First-principles data

r2SCAN+U run on CrLiNa2F6 [#14] finished: quadrupole coupling size (Li) = 0.015 MHz, highest NQR line (Li) = 0.008 MHz, field gradient Vzz (Cr) = -0.18 ×10²¹ V/m², field gradient's asymmetry (Cr) = 0.81, quadrupole coupling size (Cr) = 0.652 MHz, highest NQR line (Cr) = 0.360 MHz
r2SCAN meta-GGA run on MgBa4Ge2N6 [#70] finished: quadrupole coupling size (Ge) = 37.8 MHz, highest NQR line (Ge) = 6.19 MHz
r2SCAN meta-GGA run on Pt2MgLi2O6 [#12] finished: quadrupole coupling size (Mg) = 8.38 MHz, highest NQR line (Mg) = 2.34 MHz
r2SCAN meta-GGA run on MgInSn3 [Ama2] finished: quadrupole coupling size (In) = 158 MHz, highest NQR line (In) = 26.3 MHz